HSE run on C4H17MnN3O10S (P-1) finished: theoretical least direct gap = 3.45 eV